Simulation summary

DFT (PBE) run on NiAs-type TiAs (P63/mmc) finished: conventional cell volume (Z = 2) = 71.08 Å³, volume per atom = 17.77 Å³
DFT (PBE) run on Au₄Li (No. 166) finished: unit cell volume (hexagonal axes, Z = 3) = 257.0 Å³, volume per atom = 17.13 Å³
DFT-LDA run on CdSnAs2 (R3m) finished: cell volume (hexagonal axes, 12 atoms) = 329.0 Å³
r²SCAN+rVV10 run on Rh₂GeS₅ (No. 5) finished: unit cell volume (Z = 20) = 3082 Å³, volume per atom = 19.26 Å³
r²SCAN+rVV10 run on LiTl₂CuS₂ (No. 72) finished: unit cell volume (Z = 4) = 499.2 Å³
DFT-LDA run on strontium tin oxide (No. 63) finished: unit cell volume (20 atoms) = 254.6 Å³, volume per atom = 12.73 Å³
MACE-MPA-0 (machine-learned potential) run on Sn₂GeSi₉ (No. 157) finished: unit cell volume = 275.5 Å³, number of atoms in the cell = 12
rigid-ion Morse (force field) run on Li₂Al₂SiGe₃O₁₂ (No. 1) finished: unit cell volume = 212.4 Å³, number of formula units Z = 1
DFT (PBE) run on Na₂PdAs₂ (No. 63) finished: volume of the unit cell = 467.4 Å³, number of formula units Z = 4
r2SCAN meta-GGA run on Ac3Si (P63/mmc) finished: volume of the conventional unit cell = 275.7 Å³, number of formula units Z = 2
PET-OMAD-S (machine-learned potential) run on VMo₃N₄ (No. 187) finished: unit cell volume (8 atoms) = 76.12 Å³
r²SCANh run on zircon-type yttrium orthoarsenate (No. 141) finished: volume of the conventional unit cell (Z = 4) = 312.5 Å³, volume per atom = 13.02 Å³
r2SCAN meta-GGA run on rock salt vanadium monohydride finished: unit-cell volume (Z = 4) = 61.16 Å³, volume per atom = 7.645 Å³
PET-MAD-S 1.6 (machine-learned potential) run on CaSrMgMoO₆ (No. 216) finished: unit cell volume = 481.0 Å³, number of formula units Z = 4
PET-OMat-S (machine-learned potential) run on Y₂Sc₂BN₅ (No. 160) finished: volume of the unit cell (hexagonal axes) = 346.5 Å³, number of atoms in the cell = 30
r²SCAN+U run on MnAs₂O₆ (No. 162) finished: conventional cell volume (9 atoms) = 94.41 Å³
r²SCAN+U+rVV10 run on MoSi2O7 (P2/c) finished: cell volume (Z = 2) = 241.4 Å³
r²SCAN+rVV10 run on YAgTeS (P3m1) finished: cell volume (Z = 1) = 109.1 Å³
DFT (PBEsol) run on Ti₂Fe₂Ir₂ZnSi (No. 166) finished: unit cell volume (hexagonal axes, 24 atoms) = 303.1 Å³
HSE06 hybrid DFT run on NbW2CN2 (Cm) finished: cell volume V = 123.6 Å³, number of atoms in the cell = 12, volume per atom = 10.30 Å³
PET-MAD-S 1.6 (machine-learned potential) run on TaIr (P4/mmm) finished: volume of the unit cell (Z = 1) = 31.91 Å³
MACE-MPA-0 (machine-learned potential) run on MgCdZnSe3 (P63mc) finished: unit cell volume = 324.8 Å³, number of atoms in the cell = 12
r2SCAN meta-GGA run on RbTeO₃ (No. 9) finished: cell volume = 726.0 Å³, number of formula units Z = 8
r2SCAN meta-GGA run on CaCu₉Sn₂ (No. 127) finished: cell volume = 350.4 Å³, number of formula units Z = 2